DFT results

RuSi2 (space group P4/mmm) by MACE-MPA-0 (machine-learned potential) → conventional cell volume (Z = 1) 42.56 Å³, volume per atom 14.19 Å³